PBEsol predicts that ScNi4Cu in F-43m, No. 216 has an average volume per atom of 12.1 Å³ per atom. PBEsol+DMFT predicts that La2MnO4 in I4/mmm, No. 139 has a largest long-lived d-shell local moment in the paramagnetic state of 4.410 μ_B and a largest instantaneous d-electron local moment of 4.479 μ_B. PBEsol on HSE06 bands predicts that negative charge carriers (e⁻) in GaAl7N8 in Cm, No. 8 has a drift mobility μ_d at T = 300 K of 840 cm²/(V s), a μ_w (300 K) of 140 cm²/(V s), a D(300 K) of 22 cm²/s, a momentum relaxation time at 300 K of 150 fs, a percent of resistivity from LA and TA phonons (rounded to the nearest 5%) of 45 and a conductivity effective mass m*_c at T = 300 K of 0.31 m_0. r2SCAN gives YCoRuGa2 in I-4m2 a nearest-neighbour bond length d(Co–Ga) of 2.39 Å, a nearest-neighbour bond length d(Ru–Ga) of 2.39 Å and a nearest-neighbour bond length d(Y–Co) of 3.19 Å.